| compound | symmetry | theory | result |
|---|---|---|---|
| orthorhombic Hg5Se2Te3 | No. 44 | PBE | volume of the unit cell 687.0 Å³; number of formula units Z 2 |
| Pb2TiSnO6 | Pmm2 | PBE | cell volume 138.4 Å³; number of formula units Z 1 |
| tetragonal SrCaCuO2Cl2 | No. 107 | r2SCAN+U | unit cell volume (14 atoms) 237.4 Å³ |
| orthorhombic ordered In0.5Ga0.25Al0.25Sb | No. 25 | MACE-MPA-0 (machine-learned potential) | conventional cell volume (8 atoms) 262.7 Å³ |
| pyrochlore Sc2Si2O7 | Fd-3m | r2SCAN | volume of the conventional unit cell 800.8 Å³; number of atoms in the cell 88; volume per atom 9.100 Å³ |
| RhGe | Pnma | PET-OMat-S (machine-learned potential) | volume of the unit cell 124.2 Å³; number of formula units Z 4; volume per atom 15.52 Å³ |
| Zr2FeZn | P4/mmm | r2SCAN | cell volume V 70.40 Å³; number of atoms in the cell 4; volume per atom 17.60 Å³ |
| orthorhombic Pd3O4 | No. 65 | GAM | volume of the unit cell 187.8 Å³; number of atoms in the cell 14 |